r2SCAN meta-GGA run on SrBiMnFeO6 (R3) finished: formation energy from the elements = -2.04 eV per atom
r2SCAN meta-GGA run on TiNbC (P3m1) finished: formation energy from the elements = -0.63 eV per atom
r²SCAN+rVV10 run on BaYAuSeS2 (Cmcm) finished: formation energy from the elements = -1.80 eV per atom
TM run on RbMgNaTe2 (I-4m2) finished: formation energy from the elements = -0.97 eV per atom
r2SCAN meta-GGA run on Y12Co5Ge (Immm) finished: formation energy from the elements = -0.18 eV per atom
r²SCAN+rVV10 run on 1T-ZrSe2 (P-3m1) finished: formation energy from the elements = -1.57 eV per atom
r2SCAN meta-GGA run on HfMo3Zr2C2N4 (Amm2) finished: formation energy from the elements = -0.82 eV per atom
r2SCAN meta-GGA run on Sc2Au4ZnAl (P-3m1) finished: formation energy from the elements = -0.71 eV per atom
HSE06 hybrid DFT run on ordered Mg0.875Zn0.125O (R-3m) (remark: doubtful: it includes the strain energy of another functional's geometry) finished: formation energy from the elements = -2.67 eV per atom
r2SCAN meta-GGA run on YFeSi3 (Cmmm) finished: formation energy from the elements = -0.45 eV per atom
r2SCAN meta-GGA run on Ni2Cu6Au (R-3m) finished: formation energy from the elements = 0.10 eV per atom
r2SCAN meta-GGA run on Fe6GeAs (P-6m2) finished: formation energy from the elements = -0.03 eV per atom
r²SCAN+rVV10 run on TaPdTe5 (Cmcm) finished: formation energy from the elements = -0.36 eV per atom
r2SCAN meta-GGA run on MnNiRhSn (F-43m) finished: formation energy from the elements = -0.37 eV per atom
DFT (PBEsol) run on HfW2Si2C5 (R3m) finished: formation energy from the elements = 0.25 eV per atom
DFT (PBEsol) run on Ta5Pt2 (I4/mmm) finished: formation energy from the elements = -0.36 eV per atom
r2SCAN meta-GGA run on BaSrBiInO6 (P21) finished: formation energy from the elements = -2.14 eV per atom
SevenNet-l3i5 (machine-learned potential) run on Pb2MgSSe2 (Imm2) finished: formation energy from the elements = -0.76 eV per atom
HSE06 hybrid DFT run on Ni5As (C2/m) (remark: doubtful: it includes the strain energy of another functional's geometry) finished: formation energy from the elements = -0.04 eV per atom
optB88-vdW run on 2H-niobium(IV) selenide finished: formation energy from the elements = -0.87 eV per atom
r²SCAN+rVV10 run on TaSe (I4/mmm) finished: formation energy from the elements = -0.44 eV per atom
r2SCAN meta-GGA run on Pu2Ir3Zn (R-3m) finished: formation energy from the elements = -0.66 eV per atom
r²SCAN+U run on U2I6Br (P1) finished: formation energy from the elements = -1.20 eV per atom
HSEsol run on TlAs3O8 (P-3) finished: formation energy from the elements = -1.21 eV per atom